Calculated properties

YRuIn5 in P4/mmm
functional: TM
density of states within about 0.2 eV of the Fermi energy: 0.401 states/eV per atom

BaAuAl3 in Cmcm
functional: r²SCAN
elastic stiffness C44: 45.3 GPa
elastic stiffness C55: 52.4 GPa
elastic stiffness C66: 51.3 GPa

Cs4GeO4 in P-1
functional: r²SCAN
electron effective mass at 5° from [1−10]: 0.43 mₑ
effective electron mass m*e (∥ [110]): 0.73 mₑ
effective mass of electrons at an angle of 5° to the normal of the ab plane: 0.82 mₑ

Mo2C(101) covered by Sr(111)
functional: r2SCAN+rVV10
work of separation: 2.14 J/m²
adhesion work (no more than twice the surface energy of the metal): 0.859 J/m²
contact angle: 0 °
interfacial separation: 2.15 Å